DFT results

Compound & Symmetry & Functional & Remark & Result \\
\hline
TbNbO4 & Imm2 & r²SCAN & 4f moments left out & total spin moment 0.00 μB per formula unit \\
monoclinic MgH₂F₄ & P2₁/c & rev-vdW-DF2 & - & total magnetic moment 0.00 μB per formula unit \\
hexagonal silver sulfide AgS & P6₃/mmc & r2SCAN+rVV10 & - & magnetic moment 0.00 μB per formula unit \\
tetragonal Hf₃FeRh₂ intermetallic & P4/mmm & HSE06 & - & net magnetic moment per formula unit 1.59 μB \\
tetragonal Sr₂GeSiAs₄ & I-4 & r2SCAN+rVV10 & - & total spin moment 0.00 μB per formula unit \\
rhombohedral mercury indium neptunium bromide HgIn₂NpBr₆ & R3 & r2SCAN+U & - & total magnetic moment 0.00 μB/formula unit \\
tetragonal Lu₃Ga₄Al₅ intermetallic & P4/mmm & r²SCAN & - & total spin moment per formula unit 0.00 μB \\
hexagonal MgZr₅Al₃ intermetallic & P6₃/mcm & r²SCAN & - & net moment 0.00 μB/formula unit \\
Ni14GaAl & P4/mmm & r²SCAN & - & total magnetic moment per formula unit 8.37 μB \\
VCo4Ga3 & P4/mmm & PBEsol & doubtful; another spin order may be lower & magnetic moment per formula unit 2.34 μB \\
orthorhombic zinc vanadium iron oxide ZnVFeO₄ & Cmcm & PBE+U & another spin order may be lower & magnetic moment 5.00 μB/formula unit \\
LiBi2CuS4 & Cmcm & r2SCAN+rVV10 & - & net moment per formula unit 0.00 μB \\